compound & space group & method & average distance from Se to its 4 nearest neighbors [angstrom] \\
\hline
Cl4 S1 Se3 Y4 & Fmm2 & HSE06+D3 & 2.835 \\